Computed values

Cu4IrRh (P4/mmm) was studied in PBEsol+DMFT, where its Sommerfeld coefficient γ equals 17.718 mJ/(mol K²).

Within PBEsol+DMFT, Co6PtNi (C2/m) (+1.2% uniaxial strain along [100]) is found to have a Sommerfeld coefficient γ of 127.68 mJ/(mol K²).